Simulation summary

crystal; space group; theory; highest longitudinal piezoelectric stress constant [C m⁻²]; d_33,max [pC/N]; maximum longitudinal piezoelectric voltage coefficient [mV m/N]; largest shear component of the piezoelectric tensor d_ij [pC/N]; hydrostatic piezoelectric strain constant [pC/N]; maximum electromechanical coupling coefficient k_t² [%]
Cs2Mo3O9(TeO3); P63; DFT-r2SCAN; 0.83; 23.4; 223.2; 37.1; 13.9; 14.8
cubic Sr4Ga3Al3O12Te; No. 218; DFT-r2SCAN; 0.49; 6.3; 63.6; 11.0; 0.0; 1.8